Crystal & Space group & Case & Method & Remark & Result \\
\hline
monoclinic K2 S2 Se1 Th1 & C2/m & Y substitutional on Th ($\mathrm{Y_{Th}}$), in the growth environment that most promotes this defect & r²SCAN+rVV10 with HSE06 band edges & - & formation energy with Fermi level at valence band top (charge +1) 0.43 eV; formation energy with Fermi level at valence band top (charge 0) 0.93 eV; formation energy with Fermi level at valence band top (charge -1) 1.99 eV \\
gamma-GaSe & R3m & I on Se's site, site 3a at 0 0 0.29, in the growth that favours it most & r²SCAN+rVV10 with HSE06 band edges & - & formation energy with Fermi level at valence band top (charge +1) 0.51 eV; formation energy with Fermi level at valence band top (charge 0) 1.78 eV; formation energy with Fermi level at valence band top (charge -1) 3.06 eV \\
β-PbO & - & Sr substitutional on Pb ($\mathrm{Sr_{Pb}}$), in the growth environment that most promotes this defect & r²SCAN+rVV10 with HSE06 band edges & - & formation energy with Fermi level at valence band top (charge 0) 0.48 eV; formation energy with Fermi level at valence band top (charge -1) 3.96 eV; formation energy with Fermi level at valence band top (charge -2) 7.00 eV \\
cubic Cu3 La3 Sb4 & I-43d & H at an interstitial site ($\mathrm{H_{i}}$), in the growth environment that most promotes this defect & r²SCAN with HSE06 band edges & - & formation energy with Fermi level at valence band top (charge +1) 1.00 eV; formation energy with Fermi level at valence band top (charge 0) 1.53 eV; formation energy with Fermi level at valence band top (charge -1) 2.32 eV \\
orthorhombic Sb$_2$Se$_3$ & - & C substitutional on Sb ($\mathrm{C_{Sb}}$), 4c site (0.36, 0.25, 0.96), most favorable growth conditions for this defect & r²SCAN+rVV10 with HSE06 band edges & - & formation energy with Fermi level at valence band top (charge +1) 2.27 eV; formation energy with Fermi level at valence band top (charge 0) 3.21 eV; formation energy with Fermi level at valence band top (charge -1) 4.46 eV \\
tetragonal Ca1 Ge1 O3 & I4$_1$/a & native O interstitial ($\mathrm{O_{i}}$), in the growth environment that most promotes this defect & r²SCAN with HSE06 band edges & - & formation energy with Fermi level at valence band top (charge +2) 1.56 eV; formation energy with Fermi level at valence band top (charge +1) 1.63 eV; formation energy with Fermi level at valence band top (charge 0) 2.92 eV; formation energy with Fermi level at valence band top (charge -1) 6.20 eV; formation energy with Fermi level at valence band top (charge -2) 9.07 eV \\
zinc-blende GeSi & - & Ga substitutional on Ge ($\mathrm{Ga_{Ge}}$), in the growth environment that most promotes this defect & r²SCAN with HSE06 band edges & - & formation energy with Fermi level at valence band top (charge 0) 0.74 eV; formation energy with Fermi level at valence band top (charge -1) 0.77 eV \\
orthorhombic Ga1 O4 V1 & Cmcm & native vanadium interstitial, in the growth environment that most promotes this defect & r²SCAN with HSE06 band edges & - & formation energy with Fermi level at valence band top (charge +5) -8.34 eV; formation energy with Fermi level at valence band top (charge +4) -7.57 eV; formation energy with Fermi level at valence band top (charge +1) -0.73 eV \\
orthorhombic Ba1 O5 Ti2 & Pnma & Cl substitutional on O ($\mathrm{Cl_{O}}$), 4c site (0.1, 0.25, 0.92), most favorable growth conditions for this defect & r²SCAN with HSE06 band edges & further charges may be stable & formation energy with Fermi level at valence band top (charge +1) -2.31 eV \\
monoclinic As2 O7 Ti1 & C2/c & Cl substitutional on O ($\mathrm{Cl_{O}}$), Wyckoff site 8f, x = 0.24, y = 0.01, z = 0.92, optimal growth conditions for forming this defect & r²SCAN with HSE06 band edges & further charges may be stable & formation energy with Fermi level at valence band top (charge +1) -0.96 eV \\
hexagonal Be3 F9 Rb1 Zn1 & P-6c2 & Al substitutional on Be ($\mathrm{Al_{Be}}$), in the growth environment that most promotes this defect & r²SCAN with HSE06 band edges & - & formation energy with Fermi level at valence band top (charge +1) -3.76 eV; formation energy with Fermi level at valence band top (charge 0) 3.31 eV; formation energy with Fermi level at valence band top (charge -1) 9.39 eV \\
orthorhombic In4 Se3 & Pnnm & Sb substitutional on Se ($\mathrm{Sb_{Se}}$), 4g (0.35, 0.1, 0), in the defect's most favourable growth limit & r²SCAN+rVV10 with HSE06 band edges & - & formation energy with Fermi level at valence band top (charge +1) 1.03 eV; formation energy with Fermi level at valence band top (charge 0) 0.94 eV; formation energy with Fermi level at valence band top (charge -1) 0.94 eV \\